{"formula": "BaNi/a-Al2O3 interface", "xc": "DFT-r2SCAN", "remark": "a learned potential made the glass", "workfunction of the detached gate metal [eV]": 2.29, "ideal work of separation with unrelaxed surfaces [J/m²]": 1.98}
{"formula": "largely disordered TiTl/a-Al2O3 interface, interfacial oxygen 4.5 nm⁻²", "xc": "DFT-r2SCAN", "remark": "a learned potential made the glass", "workfunction of the detached gate metal [eV]": 4.246}